Simulation summary

1. Ag1 O6 V2 (P-1, No. 2): r²SCAN with the gap of HSE06, with independent particles imaginary part of the film's refractive index at 248 nm 1.62, film refractive index at 248 nm 2.58
2. Sb4TeS2 (R-3m): r²SCAN+D4, with independent particles imaginary part of the film's refractive index at 248 nm 2.41, film refractive index at 248 nm 1.18